| compound | space group | case | method | remark | result |
|---|---|---|---|---|---|
| RuGaCa₂O₆ | P2₁/c, No. 14 | absolute temperature 600 K | r2SCAN meta-GGA | - | cubic forces at classical thermal displacements percent of harmonic 22; four phonon percent of heat carrying phonons scattering 11; tunnelling percent of conductivity 25 |
| Sn₄SeBr₆ | Cm, No. 8 | - | r²SCAN+rVV10 | - | electrons per atom (filled shells, Sn 5s) 1.9; band centre from the valence band top (filled shells, Sn 5s) -5.21 eV; electrons per atom (filled shells, Sn 5p) 1.5; electrons per atom (filled shells, Se 4p) 4.6; band centre from the valence band top (filled shells, Se 4p) -1.65 eV; electrons per atom (filled shells, Br 4p) 5.3 |
| MoTi₃N₄ | Pm-3m, No. 221 | - | r2SCAN meta-GGA | - | density 6.37 g/cm³; energy above competing phases 95 meV/atom; cohesive energy 6.35 eV/atom; states at Fermi level 0.56 per eV per atom |
| Pt₃Pd₄V₂ | C2/m, No. 12 | - | r2SCAN meta-GGA | - | net magnetic moment 0.00 μB/atom |
| Mg₅YLa₂ | I4/mmm, No. 139 | - | r2SCAN meta-GGA | - | width of hyperbolic range 0.00 eV; mean interband ε2 from 800 to 2500 nm 38 |
| WZrBaN₄ | P2₁/m, No. 11 | point defect Vac_Zr×, pure-element reservoirs, 28-atom supercell | SevenNet-l3i5 (machine-learned potential) | - | formation energy 8.29 eV |
| Au₂Pd₆Ca | P4₂/mnm, No. 136 | - | r2SCAN meta-GGA | - | mean interband ε2 from 800 to 2500 nm 38 |
| Sn₆Ti₆Hf | P6/mmm, No. 191 | - | r2SCAN meta-GGA | - | mean Bader basin volume (Hf) 18.2 Å³; mean Bader basin volume (Ti) 12.6 Å³; mean Bader basin volume (Sn) 28.4 Å³ |
| K4IrO5 | I4 | - | r2SCAN meta-GGA | - | largest atomic moment 1.02 μB; magnetisation 0.00 T; lead of parallel spins over the best other order -9 meV per magnetic atom |
| LiN₃O₄·2H₂O | C2/c, No. 15 | - | HSE06 hybrid DFT | - | calculated band gap 4.76 eV |
| HgGd₂O₄ | C2/m, No. 12 | - | r2SCAN meta-GGA | - | density 8.87 g/cm³; energy above competing phases -37 meV/atom; cohesive energy 5.65 eV/atom |
| LiSrIrH6 | F-43m | - | DFT (PBEsol) | without LO-TO splitting | highest zone-center phonon frequency 2034 cm-1 |
| GdPrCl₃ | C2/m, No. 12 | - | r²SCAN+rVV10 | - | electron density of states mass 5.8 m_e; effective density of conduction states at 300 K 3.5e+20 per cm³; distance to the next conduction band of its spin 0.16 eV; hole mass 4.4 m_e; hole density of states mass 5.9 m_e; effective density of valence states at 300 K 3.6e+20 per cm³ |
| SnZrHf₂Se₈ | P2/m, No. 10 | point defect S_Se (site 2 of 4), 1 of 16 replaced | rVV10 | - | substitution energy -0.54 eV |
| HgAg₂GeTe₂S₂ | C2, No. 5 | - | r²SCAN+rVV10 | - | vibrational free energy (50 K) 23 meV/atom; vibrational free energy (100 K) 14 meV/atom; vibrational free energy (200 K) -16 meV/atom; vibrational free energy (298 K) -56 meV/atom; vibrational free energy (600 K) -225 meV/atom; vibrational free energy (1000 K) -509 meV/atom |
| Np₃RbO₉ | Pm, No. 6 | - | r²SCAN shifted to the HSE06 gap | - | refractive index at long wavelengths 2.10; electronic permittivity 4.43; refractive index at 589 nm 2.20; birefringence at long wavelengths 0.120; birefringence at 589 nm 0.142; onset of direct absorption at 1 per μm 2.73 eV |
| Zn₂LaPN₄ | I-42m, No. 121 | absolute temperature 600 K | r2SCAN meta-GGA | - | median free path (heat carriers) 26 nm; median speed (heat carriers) 3.4 km/s; median lifetime (heat carriers) 6.5 ps |
| TaMnAgS₄ | Imma, No. 74 | - | r2SCAN meta-GGA | - | electrons per atom (filled shells, Ag 4d) 9.7; band centre from the Fermi level (filled shells, Ag 4d) -3.98 eV; electrons per atom (filled shells, Mn 3d) 5.3; band centre from the Fermi level (filled shells, Mn 3d) -3.25 eV; electrons per atom (filled shells, Ta 5d) 3.5; electrons per atom (filled shells, S 3p) 4.8 |
| Cu₃NiO₆H₆Cl₂ | R-3m, No. 166 | - | r²SCAN+U | - | net magnetic moment 0.00 μB/atom |
| Ag₄PdSc | F-43m, No. 216 | - | r²SCAN+SOC | - | formation energy -0.11 eV/atom |
| Zn₄Ni₁₅Hf | P4/mmm, No. 123 | - | r2SCAN meta-GGA | - | net spin moment (with spin-orbit coupling) 5.59 μB per formula unit |
| sphalerite ZnSe | - | point defect Co_Zn | r²SCAN with HSE06 band edges | further charges may be stable | unpaired electrons (charge 0) 3; unpaired electrons (charge -1) 2 |
| Au₅Ir₂La₄ | P2/m, No. 10 | - | r2SCAN meta-GGA | - | interband ε2 (0.5 eV) 63; interband ε2 (0.75 eV) 36; interband ε2 (1 eV) 30; interband ε2 (1.25 eV) 25; interband ε2 (1.5 eV) 22; interband ε2 (2 eV) 16 |
| IrRhFeV | I-4m2, No. 119 | - | r2SCAN meta-GGA | - | electrons per atom (filled shells, V 3d) 3.8; band centre from the Fermi level (filled shells, V 3d) -2.22 eV; electrons per atom (filled shells, Fe 3d) 6.5; band centre from the Fermi level (filled shells, Fe 3d) -3.38 eV; electrons per atom (filled shells, Rh 4d) 8.3; band centre from the Fermi level (filled shells, Rh 4d) -3.08 eV |
| ZrSn₃Se₈ | P-3m1, No. 164 | - | r²SCAN+rVV10 | - | volume 26.2 Å³/atom |
| TaY₆O₁₂ | R-3, No. 148 | - | r2SCAN meta-GGA | - | elastic constant (C15) 3.3 GPa |
| AlHg₂AgTe₄ | Pc, No. 7 | temperature: 300 | r²SCAN+rVV10 | - | lattice thermal conductivity along c at 300 K by the Boltzmann equation in r2SCAN 0.41 W/(m K) |
| ZnZr₃P | Cmcm, No. 63 | - | optB86b-vdW | doubtful: it includes the strain energy of another functional's geometry | formation energy -0.68 eV/atom |
| In₄AuCu | P4/mmm, No. 123 | - | DFT (PBEsol) | - | volume 21.9 Å³/atom |
| AlZnPd | I4mm, No. 107 | - | r2SCAN meta-GGA | - | elastic constant (C11) 164 GPa; elastic constant (C12) 146 GPa; elastic constant (C13) 109 GPa; elastic constant (C33) 211 GPa; elastic constant (C44) 83.9 GPa; elastic constant (C66) 62.2 GPa |
| Rh₈V | I4/mmm, No. 139 | - | r2SCAN meta-GGA | - | absorption of a small sphere in water (400 to 700 nm) 6.0 μm²/μm³; absorption of a small sphere in water (700 to 1350 nm) 1.7 μm²/μm³ |
| BeZnSe₂ | R3m, No. 160 | - | r2SCAN meta-GGA | - | electron density of states mass 0.90 m_e; effective density of conduction states at 300 K 2.2e+19 per cm³; distance to the next conduction band 0.51 eV; hole mass 0.56 m_e; hole density of states mass 1.4 m_e; effective density of valence states at 300 K 4.1e+19 per cm³ |